Computed values

At the r2SCAN level, BaRhZnIn (space group R3m) shows a Ba 5d partial density of states at the Fermi level per eV per Ba atom of 0.77, a Rh 4d partial density of states at the Fermi level per eV per Rh atom of 0.68, a Zn 3d partial density of states at the Fermi level per eV per Zn atom of 0.014, an In 5s partial density of states at the Fermi level per eV per In atom of 0.056 and an In 5p partial density of states at the Fermi level per eV per In atom of 1.30.
At the r2SCAN level, MnPd5Pt6 (space group Immm) shows a Mn 3d partial density of states at the Fermi level per eV per Mn atom of 0.29, a Pd 4d partial density of states at the Fermi level per eV per Pd atom of 1.37 and a Pt 5d partial density of states at the Fermi level per eV per Pt atom of 1.52.
According to r2SCAN, V2H (space group I41/amd) has a V 3d partial density of states at the Fermi level per eV per V atom of 0.97 and a H 1s partial density of states at the Fermi level per eV per H atom of 0.010.
At the r2SCAN level, Fe4Ni15Sn (space group P4/mmm) shows a Fe 3d partial density of states at the Fermi level per eV per Fe atom of 0.23, a Ni 3d partial density of states at the Fermi level per eV per Ni atom of 0.59, a Sn 5s partial density of states at the Fermi level per eV per Sn atom of 0.040 and a Sn 5p partial density of states at the Fermi level per eV per Sn atom of 0.19.
According to r2SCAN+rVV10, Au2AlTe3 (space group Cc) has an Au 5d partial density of states at the Fermi level per eV per Au atom of 0.29, an Al 3p partial density of states at the Fermi level per eV per Al atom of 0.065, a Te 5s partial density of states at the Fermi level per eV per Te atom of 0.011 and a Te 5p partial density of states at the Fermi level per eV per Te atom of 0.57.
According to r2SCAN, Y2Pd2Pt4P (space group I4/mmm) has an Y 4d partial density of states at the Fermi level per eV per Y atom of 0.39, a Pd 4d partial density of states at the Fermi level per eV per Pd atom of 0.18, a Pt 5d partial density of states at the Fermi level per eV per Pt atom of 0.28 and a P 3p partial density of states at the Fermi level per eV per P atom of 0.24.
At the r2SCAN level, Mg2Ni3Si (space group P63/mmc) shows a Ni 3d partial density of states at the Fermi level per eV per Ni atom of 0.48 and a Si 3p partial density of states at the Fermi level per eV per Si atom of 0.43.
According to r2SCAN, MnZn15 (space group P-6m2) has a Mn 3d partial density of states at the Fermi level per eV per Mn atom of 0.63 and a Zn 3d partial density of states at the Fermi level per eV per Zn atom of 0.006.
At the r2SCAN level, La12Fe6In (space group Im-3) shows a La 5d partial density of states at the Fermi level per eV per La atom of 0.87, a La 4f partial density of states at the Fermi level per eV per La atom of 0.094, a Fe 3d partial density of states at the Fermi level per eV per Fe atom of 0.66, an In 5s partial density of states at the Fermi level per eV per In atom of 0.039 and an In 5p partial density of states at the Fermi level per eV per In atom of 0.38.
At the r2SCAN+rVV10 level, La6GeSe2S3 (space group C2/m) shows a La 5d partial density of states at the Fermi level per eV per La atom of 0.55, a La 4f partial density of states at the Fermi level per eV per La atom of 0.12, a Ge 4s partial density of states at the Fermi level per eV per Ge atom of 0.001, a Ge 4p partial density of states at the Fermi level per eV per Ge atom of 0.16, a Se 4p partial density of states at the Fermi level per eV per Se atom of 0.053 and a S 3p partial density of states at the Fermi level per eV per S atom of 0.043.
According to r2SCAN, Mg6Sb2N (space group Fm-3m) has a Sb 5s partial density of states at the Fermi level per eV per Sb atom of 0.058, a Sb 5p partial density of states at the Fermi level per eV per Sb atom of 0.20 and a N 2p partial density of states at the Fermi level per eV per N atom of 0.40.
At the r2SCAN level, TiCuSn (space group P63mc) shows a Ti 3d partial density of states at the Fermi level per eV per Ti atom of 0.96, a Cu 3d partial density of states at the Fermi level per eV per Cu atom of 0.075, a Sn 5s partial density of states at the Fermi level per eV per Sn atom of 0.004 and a Sn 5p partial density of states at the Fermi level per eV per Sn atom of 0.061.
At the r2SCAN level, Co4PdAl5 (space group P4/mmm) shows a Co 3d partial density of states at the Fermi level per eV per Co atom of 0.39, a Pd 4d partial density of states at the Fermi level per eV per Pd atom of 0.25 and an Al 3p partial density of states at the Fermi level per eV per Al atom of 0.15.
At the r2SCAN level, WNi15Al4 (space group P4/mmm) shows a W 5d partial density of states at the Fermi level per eV per W atom of 0.46, a Ni 3d partial density of states at the Fermi level per eV per Ni atom of 0.45 and an Al 3p partial density of states at the Fermi level per eV per Al atom of 0.14.
According to r2SCAN, YSc5Ga6 (space group Immm) has an Y 4d partial density of states at the Fermi level per eV per Y atom of 0.50, a Sc 3d partial density of states at the Fermi level per eV per Sc atom of 0.61, a Ga 4s partial density of states at the Fermi level per eV per Ga atom of 0.049 and a Ga 4p partial density of states at the Fermi level per eV per Ga atom of 0.16.
At the r2SCAN level, Ca2AgGa3 (space group Cm) shows a Ca 3d partial density of states at the Fermi level per eV per Ca atom of 0.40, an Ag 4d partial density of states at the Fermi level per eV per Ag atom of 0.064, a Ga 4s partial density of states at the Fermi level per eV per Ga atom of 0.030 and a Ga 4p partial density of states at the Fermi level per eV per Ga atom of 0.46.